Simulation summary

1. cubic Ta2Co6B in Fm-3m, no. 225: PBEsol+DMFT coefficient of the T-linear term in the electronic heat capacity 31.338 mJ/(mol K²)